First-principles data

* MgGaBi2 (P4/mmm): r²SCAN+rVV10 lightness (L*) 84, CIE a* 3, CIELAB b* -8, chroma in the CIE L*a*b* colour space 9
* Rh<sub>2</sub>PdIn<sub>4</sub> (I4/mmm): r2SCAN meta-GGA lightness (L*) 72, CIE a* -1, CIELAB b* 1, chroma in the CIE L*a*b* colour space 1
* SrSc(BO3)2 (R-3): r2SCAN meta-GGA lightness (L*) 20, CIE a* 12, CIELAB b* -9, chroma in the CIE L*a*b* colour space 15
* Pt<sub>4</sub>B<sub>3</sub> (C2/c): r2SCAN meta-GGA lightness (L*) 79, CIE a* 1, CIELAB b* 4, chroma in the CIE L*a*b* colour space 4
* SrNiIn<sub>4</sub> (Cmcm): r2SCAN meta-GGA lightness (L*) 84, CIE a* 1, CIELAB b* 3, chroma in the CIE L*a*b* colour space 3
* VSn<sub>4</sub> (Im-3m): r2SCAN meta-GGA lightness (L*) 79, CIE a* 7, CIELAB b* -3, chroma in the CIE L*a*b* colour space 7
* SrPtAl (Pbcm): r2SCAN meta-GGA lightness (L*) 77, CIE a* -4, CIELAB b* -5, chroma in the CIE L*a*b* colour space 6
* MgZr<sub>3</sub> (P4/mmm): r2SCAN meta-GGA lightness (L*) 81, CIE a* 2, CIELAB b* 0.00, chroma in the CIE L*a*b* colour space 2